DFT results

At the B3LYP level, Si$_{28}$BC$_3$ [I-43m] shows a unit-cell volume (Z = 2) of 1143 Å³.
According to PET-MAD-S 1.6+D3(BJ) (machine-learned potential), SnHgCl$_6$ [R-3] has a unit-cell volume (hexagonal axes) of 592.0 Å³ and a number of atoms in the cell of 24.
According to vdW-DF3-opt2, HgBe$_3$S$_4$ [P-43m] has a unit-cell volume (8 atoms) of 135.6 Å³.
At the DFT (r2SCAN) level, CoV2S4 [C2/m] shows a unit-cell volume (Z = 2) of 226.7 Å³.
According to DFT (r2SCAN), Ga$_3$Au$_3$S$_3$Te$_2$Se [Cm] has a unit-cell volume of 598.4 Å³ and a number of atoms in the cell of 24.
At the DFT (r2SCAN) level, Au$_4$Y$_3$Si$_2$ [C2/m] shows a unit-cell volume of 376.0 Å³ and a number of atoms in the cell of 18.
According to DFT (r2SCAN), MgB2H8 [P42nm] has a unit-cell volume of 186.0 Å³ and a number of atoms in the cell of 22.
At the DFT (PBEsol) level, ZrPtSn [F-43m] shows a unit-cell volume of 253.8 Å³ and a number of formula units Z of 4.
At the r²SCAN+D3(BJ) level, SbAsS$_2$F$_2$ [Pmn2$_1$] shows a unit-cell volume of 210.8 Å³ and a number of atoms in the cell of 12.
According to hybrid DFT (HSE06), GaLi$_3$ [Fm-3m] has a unit-cell volume of 256.6 Å³ and a number of atoms in the cell of 16.
At the DFT (PBEsol) level, CuNiMg$_2$ [P4/mmm] shows a unit-cell volume of 57.32 Å³ and a number of atoms in the cell of 4.
According to revPBE, 2H-InAs has a unit-cell volume (4 atoms) of 120.4 Å³ and a volume per atom of 30.09 Å³.
According to DFT (r2SCAN), In$_3$PdSr$_2$ [Cm] has a unit-cell volume (12 atoms) of 332.2 Å³.
At the DFT (r2SCAN) level, Co$_3$Ni$_3$RuTi [Amm2] (remark: doubtful) shows a unit-cell volume (Z = 2) of 189.8 Å³ and a volume per atom of 11.86 Å³.
At the PET-OMat-S (machine-learned potential) level, Ir$_3$VY$_2$ [R-3m] shows a unit-cell volume (hexagonal axes, 18 atoms) of 323.4 Å³.
At the DFT (LDA) level, BiZn$_4$CsAs$_2$ [P4/mmm] shows a unit-cell volume of 188.6 Å³ and a number of atoms in the cell of 8.